First-principles data

r2SCAN+rVV10 predicts that the MgTi (1 0 1) surface in #129 (10.9 Å thick layer) has an E_vac − E_F of 3.66 eV. r2SCAN gives the (100) surface of Sc3ReO in C2/m an E_vac − E_F of 3.46 eV.